First-principles data

Sb2Te3 [P-3m1]
functional: optB86b-vdW
volume of the conventional unit cell (Z = 1): 167.0 Å³
volume per atom: 33.41 Å³